DFT results

Crystal, Symmetry, System, Method, Lattice thermal conductivity κL in the a direction [W m-1 K-1], κL along b [W m-1 K-1], c-axis lattice thermal conductivity [W m-1 K-1]
ZnHoCsTe₃, "Cmcm, #63", at 300 kelvin, r2SCAN+rVV10, 1.9, 0.47, 1.1